At the time-dependent LDA level, KLiS in P4/nmm shows an energy of the dominant peak in the electron energy-loss spectrum from time-dependent DFT of 15.8 eV.
At the time-dependent LDA level, NpIr2 in Fd-3m shows an energy of the dominant peak in the electron energy-loss spectrum from time-dependent DFT of 33.0 eV.
At the time-dependent r2SCAN level, CCo2Ir7 in P-3m1 shows an energy of the dominant peak in the electron energy-loss spectrum from time-dependent DFT of 33.6 eV.
At the time-dependent LDA level, AlB4Mg in P6/mmm shows an energy of the dominant peak in the electron energy-loss spectrum from time-dependent DFT of 21.7 eV.
According to time-dependent r2SCAN, Al2SiW9 in P-3c1 has an energy of the dominant peak in the electron energy-loss spectrum from time-dependent DFT of 23.6 eV.
At the time-dependent LDA level, chalcopyrite BeCN2 in I-42d shows an energy of the dominant peak in the electron energy-loss spectrum from time-dependent DFT of 31.3 eV.
According to time-dependent r2SCAN, HfOs3B in Pm-3m has an energy of the dominant peak in the electron energy-loss spectrum from time-dependent DFT of 24.8 eV.